Computed values

We ran r²SCAN on Hf4GaSe8 (F-43m) and found that its calculated E_g is 0.00 eV.

We ran HSE06 on a (10-10) slab of CaY2Cu6 (P6/mmm) (t_film = 6.3 Å) and found that its calculated E_g is 0.00 eV.

We ran LDA (VWN) on Mo3Cu (Pm-3n) and found that its calculated E_g is 0.00 eV.

We ran HSE06 on C16H19ClFN (P-1) and found that its calculated E_g is 5.10 eV.